Cu2ZrSe2S (C2/m); r²SCAN; volume 21 Å³ per atom
Nb2Cr3Ga (R-3m); r²SCAN; net magnetic moment 0.0 μB per atom
La2Zr2O7 (Fd-3m), -1% biaxial strain in the (001) plane; SCAN (remark: doubtful); hole mass (harmonic mean over directions) 0.824 m_e
Ba2HTeO6 (P1); r2SCAN shifted to the HSE06 gap; theoretical onset above band gap 0.12 eV; onset of direct absorption at 10 per μm 3.35 eV; direct absorption at 589 nm 0.00 per μm; efficiency of an ideal solar cell 0.5 μm thick by direct absorption 9.4 %
Cs5SiAs3 (Pnma); HSE; theoretical band gap 1.3 eV
SnGe2Si (I-42d), at 300 K; r²SCAN; cubic forces at classical thermal displacements percent of harmonic 15; four phonon percent of heat carrying phonons scattering 9; tunnelling percent of conductivity 1
SiSeS (C2/m), negative charge carriers (e⁻); r2SCAN with spin–orbit coupling; Seebeck coefficient at 600 K (doping 1e+18 per cm³) -612 μV/K; Seebeck coefficient at 600 K (doping 1e+19 per cm³) -414 μV/K; Seebeck coefficient at 600 K (doping 1e+20 per cm³) -221 μV/K; Seebeck coefficient at 600 K (doping 1e+21 per cm³) -77 μV/K
FrLiMoO4 (F-43m); r2SCAN+U; volume 22 Å³ per atom
CaS (P63/mmc); r²SCAN; bulk modulus 60 GPa [measured: CaS (Fm-3m): bulk modulus = 64 GPa]
Al3NP2 (P63mc), at 2.5 GPa; HSE; volume 16 Å³ per atom
Sc6AuAl5 (Cmmm); r²SCAN; formation energy -0.5 eV per atom
SrCa7Mn7TiO21 (P1); r2SCAN+U; mean Bader charge (Sr) 1.58 e; mean Bader charge (Ca) 1.60 e; mean Bader charge (Mn) 1.78 e; mean Bader charge (Ti) 2.19 e; mean Bader charge (O) -1.31 e
RuZn7 (Fm-3m), +2% uniaxial strain along [001]; HSE; density of states within about 0.2 eV of the Fermi level 0.329 states/eV per atom
CoMnN2 (I-42d); r²SCAN; mean spins with what they induce (Co) 2.4 μB; mean spins with what they induce (Mn) 2.39 μB
tetragonal BaSrTi2O6(110) [perovskite (100)] grown on cubic Ge(100); r2SCAN+rVV10 with HSE06 band edges; valence offset (film less substrate) -3.11 eV; conduction offset (film less substrate) -0.477 eV
RhPt3Al4 (R3); r²SCAN; reflectance (450 nm) 40 %; reflectance (550 nm) 47 %; reflectance (633 nm) 51 %; reflectance (650 nm) 51 %
Zn8AgAu (P2/m); GGA-PBEsol (remark: without LO-TO splitting); highest zone-center phonon frequency 202 cm⁻¹
LiNbOsPb (F-43m); N12 (remark: doubtful); static dielectric constant 48
Mg6Ag2Zn (P-3m1); r²SCAN; plasma frequency 6.83 eV; rms Fermi velocity 11.1 ×10⁵ m/s; resistivity times mean free path 12.2 ×10⁻¹⁶ Ω m²; lowest plasma frequency 6.39 eV; highest plasma frequency 7.04 eV; resistivity times mean free path along best axis 11.8 ×10⁻¹⁶ Ω m²
kotulskite (PdTe), +0.5% biaxial strain in the (0001) plane; PET-OMat-S (machine-learned potential) (remark: without LO-TO splitting); highest zone-center phonon frequency 173 cm⁻¹
CuBe2GaSe4 (I-42m); r²SCAN; electrons per atom (filled shells, Cu 3d) 9.8; band centre from the valence band top (filled shells, Cu 3d) -1.50 eV; electrons per atom (filled shells, Ga 4s) 1.0; band centre from the valence band top (filled shells, Ga 4s) -7.61 eV; electrons per atom (filled shells, Ga 4p) 1.7; electrons per atom (filled shells, Se 4p) 4.5
ZrRuAg2 (I4/mmm); BEEF-vdW; lowest optical phonon at the zone centre (negative if imaginary) 108.3 cm⁻¹
C12H20N2O5 (P-1); r2SCAN+rVV10 shifted to the HSE06 gap; theoretical onset above band gap 0.03 eV; onset of direct absorption at 10 per μm 2.98 eV; direct absorption at 589 nm 0.00 per μm; efficiency of an ideal solar cell 0.5 μm thick by direct absorption 13.9 %
alpha-quartz SiO2 (P3221), B on Si's site next to interstitial Cu; HSE (remark: shallow levels aren't counted); highest stable charge 1 e
Ca2PtAl4Ge2 (I4/mmm); r²SCAN; elastic constant (C11) 167 GPa; elastic constant (C12) 28.5 GPa; elastic constant (C13) 42.4 GPa; elastic constant (C33) 128 GPa; elastic constant (C44) 49.8 GPa; elastic constant (C66) 40.2 GPa
FeB (Cmcm); r²SCAN; density 6.87 g/cm³; energy above competing phases -51 meV/atom; cohesive energy 5.69 eV/atom; states at Fermi level 0.46 per eV per atom [measured: FeB (Pnma): density = 6.75 g/cm³]
orthorhombic Ta3N5, on the r2SCAN structure; CAM-B3LYP; theoretical band gap 5.1 eV
Ba(SCN)2 (100) surface (C2/c), terminated by S over C, from the bulk band edges; HSE; surface ionization energy 7.3 eV
ScIr2Ga2 (P4/mbm); r²SCAN; field gradient Vzz (Sc) 2.39 ×10²¹ V/m²; field gradient's asymmetry (Sc) 0.00; quadrupole coupling size (Sc) 12.7 MHz; highest NQR line (Sc) 2.73 MHz; field gradient Vzz (Ga) -3.69 ×10²¹ V/m²; field gradient's asymmetry (Ga) 0.92
Ba2NdInS5 (Cmc21); r2SCAN+rVV10; electron density of states mass 0.36 m_e; effective density of conduction states at 300 K 5.3e+18 per cm³; distance to the next conduction band 0.32 eV; hole mass 1.2 m_e; hole density of states mass 1.5 m_e; effective density of valence states at 300 K 4.7e+19 per cm³
CsPdTc2O8 (C2/m); r2SCAN shifted to the HSE06 gap; refractive index at 589 nm (at 5° from c) 2.44; refractive index at 589 nm (nearly perpendicular to the bc plane) 2.70; refractive index at 589 nm (along b) 3.67
Y3Cu4Zn4 (Immm); r²SCAN; absorption of a small sphere in water (400 to 700 nm) 37 μm²/μm³; absorption of a small sphere in water (700 to 1350 nm) 3.0 μm²/μm³